With DFT (r2SCAN), we obtain for Cr2B (space group Pnma, No. 62) a field gradient Vzz (B) of -0.47 ×10²¹ V/m², a field gradient's asymmetry (B) of 0.50, a quadrupole coupling size (B) of 0.462 MHz and a highest NQR line (B) of 0.241 MHz.

With DFT (r2SCAN), we obtain for Hf3ZrGe2 (space group Fmm2, No. 42) an electrons per atom (filled shells, Ge 4p) of 3.0 and a band centre from the Fermi level (filled shells, Ge 4p) of -3.23 eV.

With r²SCAN with HSE06 band edges, we obtain for Hf_{i} in rutile HfO2 (remark: further charges may be stable) a transition level above valence band (+1/0) of 4.67 eV, a transition level below conduction band (+1/0) of 0.97 eV, a transition level above valence band (0/-1) of 5.15 eV and a transition level below conduction band (0/-1) of 0.49 eV.

With DFT (r2SCAN), we obtain for CdN6 (space group C2, No. 5) (+2.4% strain along the [100] axis, no transverse cell relaxation) a computed band gap of 2.68 eV.

Calculations on GdNiGa4 (space group Cmcm, No. 63) with DFT (r2SCAN) yield a shear modulus of 53.2 GPa, a Young's modulus of 135 GPa, a Poisson ratio of 0.27, a density of 8.06 g/cm³, a hydrostatic bulk modulus of 95.3 GPa and a universal anisotropy index of 0.24.

With DFT (r2SCAN), we obtain for Sc5PtCu2 (space group I4/mcm, No. 140) a resistivity times mean free path along worst axis of 41.8 ×10⁻¹⁶ Ω m².

With DD-RSH-CAM, we obtain for F on Se's site in 1T-HfSe2 (space group P-3m1) a transition level above valence band (+1/0) of 1.25 eV and a transition level below conduction band (+1/0) of 0.01 eV.

With DFT (PBEsol), we obtain for YCo (space group Cmcm, No. 63) (in the unit cell of YGe) a lowest optical phonon at the zone centre (negative if imaginary) of 91.28 cm⁻¹.

Calculations on NdPd2Si (space group Pnma, No. 62) with DFT (r2SCAN) yield a resistivity times mean free path along worst axis of 58.6 ×10⁻¹⁶ Ω m².

Calculations on C16H14FeN5O3S (space group P-1, No. 2) with r²SCAN+rVV10 yield an electrons per atom (filled shells, N 2p) of 3.4, a band centre from the valence band top (filled shells, N 2p) of -6.03 eV, an electrons per atom (filled shells, H 1s) of 0.7, a band centre from the valence band top (filled shells, H 1s) of -6.59 eV, an electrons per atom (filled shells, S 3p) of 4.4 and a band centre from the valence band top (filled shells, S 3p) of -2.05 eV.

With DFT (PBEsol), we obtain for Ga substituting for Ge (site 2 of 4) in SnGe2Se2Te (space group P3m1) (1 in 12) (remark: doubtful: it relaxed to a cell whose proportions differ from the given one's by over 8%) a substitution energy of -0.04 eV.

With r²SCAN+rVV10, we obtain for CsSmMnSe3 (space group Cmcm) a rms displacement along one axis at 0 K (Cs) of 0.050 Å, a rms displacement along one axis at 0 K (Sm) of 0.038 Å, a rms displacement along one axis at 0 K (Mn) of 0.049 Å and a rms displacement along one axis at 0 K (Se) of 0.045 Å.

Calculations on V_{Ba} in BaGeTeO6 (space group P-6c2, No. 188) with hybrid DFT (HSE06) yield a transition level above valence band (+4/+3) of 0.54 eV, a transition level below conduction band (+4/+3) of 4.41 eV, a transition level below conduction band (+3/+2) of 3.65 eV, a transition level above valence band (+2/-2) of 1.51 eV and a transition level below conduction band (+2/-2) of 3.44 eV.

With DFT (r2SCAN), we obtain for RbGaP (space group C2/m, No. 12) a formation energy of -0.50 eV per atom.

With DFT (r2SCAN), we obtain for La2PdN2 (space group I4/mmm, No. 139) an energy above hull of 0.0 meV/atom, a cohesive energy of 5.66 eV/atom and a density of 7.65 g/cm³.

With PET-OMat-S (machine-learned potential), we obtain for WIrRh2 (space group Cmcm, No. 63) a shear modulus (Hill average) of 159.0 GPa, a Young's modulus (Hill average) of 407.5 GPa, a highest zone-centre vibration of the computed cell of 243.8 cm⁻¹, an energy of mixing from WIr3 and WRh3 in the P63/mmc structure of -11.07 meV/atom, a Poisson's ratio (Hill average) of 0.281 and a longitudinal speed of sound in a polycrystal of 5.589 km/s.